Computed values

WC run on RbAuSe2O8 [P-1, no. 2] finished: computed band gap = 1.94 eV
r2SCAN run on Co3NiAl4 [P4/mmm, no. 123] finished: plasma frequency = 4.09 eV, rms Fermi velocity = 5.07 ×10⁵ m/s, resistivity times mean free path = 16.2 ×10⁻¹⁶ Ω m², lowest plasma frequency = 3.96 eV, highest plasma frequency = 4.15 eV, resistivity times mean free path along best axis = 15.6 ×10⁻¹⁶ Ω m²
HSE06 run on fibrous red P [P-1, no. 2], (001) facet, P-terminated, with 3 P beneath, from the bulk band edges finished: surface electron affinity = 3.69 eV
r2SCAN+rVV10 with HSE06 band edges run on Cd3BeTe4 [I-42m, no. 121], Be vacancy (VBe) finished: transition level above valence band (0/-1) = 0.39 eV, transition level below conduction band (0/-1) = 1.68 eV, transition level above valence band (-1/-2) = 0.55 eV, transition level below conduction band (-1/-2) = 1.52 eV
r2SCAN+DMFT at 600 K with a fixed double counting run on monoclinic Ni4B3 finished: magnetic ions' share of the states at the poorer edge of the gap by DMFT, taken as 0 if there is no gap or a wide band sets it = 0.00 %
r2SCAN+rVV10 run on Mg(OH)Cl [P6_3mc, no. 186] finished: energy above hull = 26 meV/atom, cohesive energy = 4.14 eV/atom, density = 2.54 g/cm³
HSE06 run on tetragonal WO3 [P4/nmm, no. 129], +2.25% [100]/[001] shear strain (remark: doubtful) finished: electron effective mass = 0.28 electron masses; vs expt.: unstrained WO3 (P21/c): electron mass 0.9 m_e (298 K, approximate value)
LDA run on Mo2Ge [P-31m] finished: density of states within about 0.2 eV of the Fermi level = 0.533 states/eV per atom
r2SCAN+rVV10 run on ordered RbSe1.25S0.75 [C2/m, no. 12] finished: nearest neighbours (Se–S) = 2.20 Å, nearest neighbours (Se–Se) = 2.36 Å, nearest neighbours (Rb–S) = 3.19 Å
r2SCAN+rVV10 run on NaCl(100) on top of AlP(100) finished: work of separation = 0.54 J/m², shortest distance across = 2.77 Å, interface dipole = -2.42 eV
HSE06 run on CuGaS2(110) on top of CuCl(110) (remark: this method missed its lab check) finished: valence offset (film less substrate) = -0.17 eV, conduction offset (film less substrate) = -0.33 eV
r2SCAN run on CaPtSn [Pnma, no. 62] finished: colour CIELAB (L*) = 73, colour CIELAB (a*) = 13, colour CIELAB (b*) = 5, colour CIELAB (C*) = 14
r2SCAN+rVV10 run on Ti8Fe2ZnCd [I4/mmm, no. 139], +0.75% axial strain in the [001] direction finished: volume = 15.5 Å³ per atom
r2SCAN+U run on Cd6FeO8 [I4/mmm, no. 139] finished: energy above hull = 47 meV/atom, density = 7.12 g/cm³
r2SCAN run on La6Sb2BiAs3 [C2, no. 5] finished: density = 6.378 g/cm³, mean distance to the nearest neighbour = 3.137 Å, lattice constant a = 7.846 Å, lattice constant b = 13.58 Å, lattice constant c = 7.837 Å, β of the conventional cell = 109.6 °
r2SCAN+U and HSE06 run on Sr2NbMoO6 [C2/m, no. 12] finished: strongest infrared line = 546 cm-1, strongest infrared line's intensity = 2465 km/mol, total infrared intensity = 13463 km/mol, highest polar longitudinal frequency = 734 cm-1
r2SCAN run on La3Ir2Sn7 [Cmmm, no. 65] finished: interband ε2 (0.5 eV) = 46, interband ε2 (0.75 eV) = 28, interband ε2 (1 eV) = 23, interband ε2 (1.25 eV) = 24, interband ε2 (1.5 eV) = 24, interband ε2 (2 eV) = 25
HSE06 run on LaIrPdSn2 [P2_1/m, no. 11] finished: computed band gap = 0.00 eV
r2SCAN run on SrSbF5 [Pbcm, no. 57] finished: energy above hull = 0.0 meV/atom, cohesive energy = 4.52 eV/atom, density = 4.67 g/cm³, formation energy with spin-orbit coupling = -3.261 eV/atom
rev-vdW-DF2 run on Mo3VS8 [P-6m2, no. 187], (0001) biaxial strain, ε = +0.75% finished: strain normal to the (0001) plane = -0.321 %
PBEsol run on HfGa [Cmcm, no. 63], (111) facet finished: surface energy = 1.83 J/m²
HSE06+SOC run on ZrSiTe [P4/nmm, no. 129] finished: undoped carriers of each sign (300 K) = 6.8e+20 per cm³, undoped carriers of each sign (600 K) = 7.1e+20 per cm³, undoped carriers of each sign (900 K) = 7.7e+20 per cm³
r2SCAN run on IrGaGe2 [Cmcm, no. 63] finished: field gradient Vzz (Ga) = 15.8 ×10²¹ V/m², field gradient's asymmetry (Ga) = 0.48, quadrupole coupling size (Ga) = 65.3 MHz, highest NQR line (Ga) = 33.9 MHz, field gradient Vzz (Ge) = 5.28 ×10²¹ V/m², field gradient's asymmetry (Ge) = 0.45
r2SCAN run on La4Ag2C [C2/m, no. 12] finished: mean Bader charge (La) = 1.14 e, mean Bader charge (Ag) = -1.27 e, mean Bader charge (C) = -2.01 e
r2SCAN+rVV10 shifted to the HSE06 gap run on AgMg2AlTe4 [I-42m, no. 121] finished: refractive index at 589 nm (across c) = 2.69, refractive index at 589 nm (along c) = 2.64
r2SCAN run on trigonal V6C5 (remark: without LO-TO splitting) finished: highest zone-center phonon = 826 cm⁻¹
r2SCAN+rVV10 run on C8H8N2S [P-1, no. 2] finished: bulk modulus = 12 GPa
r2SCAN run on MoFe2B4 [Immm, no. 71] finished: mean on site force constant (Mo) = 305 N/m, mean on site force constant (Fe) = 204 N/m, mean on site force constant (B) = 237 N/m
r2SCAN+rVV10 run on Li2BaMg2Ge2 [R-3m, no. 166], (0001) facet finished: work function = 1.65 eV
HSE06 run on HgRuCl6 [C2/m, no. 12] finished: computed band gap = 2.06 eV
r2SCAN run on BaIrIn [P2_1/c, no. 14] finished: absorption of a small sphere in water (400 to 700 nm) = 21 μm²/μm³, absorption of a small sphere in water (700 to 1350 nm) = 7.4 μm²/μm³
r2SCAN+D3(BJ) run on SnPt2Se6 [C2/m, no. 12], -0.5% axial strain in the [010] direction finished: volume = 23.3 Å³ per atom